DFT (PBEsol) gives B2 HfOs a mean linear thermal expansion coefficient at 300 K of 5.547 10⁻⁶/K, a mean Grüneisen parameter at 300 K of 1.710, a heat capacity at constant pressure at 300 K of 48.44 J/(mol K) and an entropy at 298.15 K of 70.40 J/(mol K).